Simulation summary

| crystal | space group | method | result |
|---|---|---|---|
| CaPt2GaGe | P4/nmm | r²SCAN | unit cell volume (10 atoms) 186.2 Å³ |
| hexagonal Ni₆ScAsP₃ | P6̄m2, no. 187 | MACE-MPA-0 (machine-learned potential) | unit cell volume 136.8 Å³; number of atoms in the cell 11 |
| tetragonal Fe₂Ge | I4/mmm, no. 139 | r²SCAN | unit cell volume (Z = 2) 76.14 Å³ |
| orthorhombic Zn₂CdS₃ | Cmc2₁, no. 36 | HSE06 | unit cell volume 519.4 Å³; number of atoms in the cell 24 |
| orthorhombic CuPbAsS₃ | Pmn2₁, no. 31 | optB88-vdW | unit cell volume (24 atoms) 555.4 Å³ |
| tetragonal Pd₃ScIn₂ | P4/mmm, no. 123 | BEEF-vdW | unit cell volume 111.1 Å³; number of atoms in the cell 6 |
| monoclinic W₄SSe₇ | Cm, no. 8 | r²SCAN+D3(BJ) | unit cell volume (24 atoms) 486.6 Å³ |
| orthorhombic Y₉C | Cmcm, no. 63 | r²SCAN | unit cell volume 1223 Å³; number of atoms in the cell 40 |
| rhombohedral Hg₅SeTe₄ | R3m, no. 160 | r²SCAN+rVV10 | unit cell volume (hexagonal axes) 1007 Å³; number of formula units Z 3 |
| La3IrCuNiAl3 | P-62m | PET-OMat-S (machine-learned potential) | unit cell volume (Z = 2) 379.5 Å³ |
| Nb | Im-3m | vdW-DF-cx | unit cell volume 35.64 Å³; number of atoms in the cell 2 |
| TiTaSiGe | Pmmm | PET-OMAD-S (machine-learned potential) | unit cell volume 123.5 Å³; number of formula units Z 2 |
| SnSiGe2 | R3m | PBE | unit cell volume (hexagonal axes, 12 atoms) 309.6 Å³ |
| tetragonal Al₄Ru₅Nb | P4/mmm, no. 123 | BEEF-vdW | unit cell volume (Z = 1) 141.8 Å³ |
| orthorhombic TaGa₂AsO₈ | Cmmm, no. 65 | LDA | unit cell volume 240.5 Å³; number of atoms in the cell 24 |
| rhombohedral MnCaO₂ | R3̄m, no. 166 | r²SCAN | unit cell volume (hexagonal axes, 12 atoms) 146.0 Å³ |
| delta-hafnium(III) nitride | - | rVV10 | unit cell volume 95.56 Å³; number of formula units Z 4 |
| Cs2Au2UTe4 | C2/m | r²SCAN+rVV10 | unit cell volume 659.7 Å³; number of formula units Z 2; volume per atom 36.65 Å³ |
| rhombohedral Ga₂InSc₂N₅ | R3̄m, no. 166 | PET-MAD-S 1.6 (machine-learned potential) | unit cell volume (hexagonal axes) 322.7 Å³; number of formula units Z 3 |
| cubic TiZrN₂ | Fd3̄m, no. 227 | r²SCAN | unit cell volume (64 atoms) 689.9 Å³ |
| tetragonal Ni₄PtMn₅ | P4/mmm, no. 123 | SevenNet-0 (machine-learned potential) | unit cell volume (Z = 1) 130.4 Å³ |
| double perovskite TaDyBa₂O₆ | I4/m, no. 87 | r²SCAN | unit cell volume (20 atoms) 302.0 Å³ |
| rhombohedral Ru₄Hf₃Y | R3̄m, no. 166 | r²SCAN | unit cell volume (hexagonal axes, Z = 3) 419.3 Å³ |
| trigonal GaIn₂As₂Sb | P3m1, no. 156 | PET-OMat-S (machine-learned potential) | unit cell volume (Z = 1) 179.7 Å³; volume per atom 29.94 Å³ |
| orthorhombic TiRb₂Sb₂ | Ibam, no. 72 | PET-OMat-S (machine-learned potential) | unit cell volume 832.5 Å³; number of formula units Z 4; volume per atom 41.63 Å³ |
| orthorhombic Lu₂FeLaO₆ | Amm2, no. 38 | CHGNet 0.3.0 (machine-learned potential) | unit cell volume (20 atoms) 266.5 Å³ |
| tetragonal InPt₂YLu | P4₂/mnm, no. 136 | r²SCAN | unit cell volume 428.0 Å³; number of formula units Z 4; volume per atom 21.40 Å³ |
| SiTe | P-3m1 | rev-vdW-DF2 | unit cell volume 111.6 Å³; number of formula units Z 2; volume per atom 27.90 Å³ |
| tetragonal SrZrO₃ (strontium zirconium trioxide) | P4mm, no. 99 | PBE | unit cell volume 72.63 Å³; number of formula units Z 1 |
| orthorhombic InMg₂PN₄ | Pmn2₁, no. 31 | MACE-MPA-0 (machine-learned potential) | unit cell volume (Z = 2) 194.9 Å³ |
| Au6Zn8Ga | R-3 | r²SCAN+SOC | unit cell volume (hexagonal axes) 770.7 Å³; number of atoms in the cell 45 |
| tetragonal AlAgI₄ | I4̄, no. 82 | r²SCAN+rVV10 | unit cell volume 460.9 Å³; number of atoms in the cell 12 |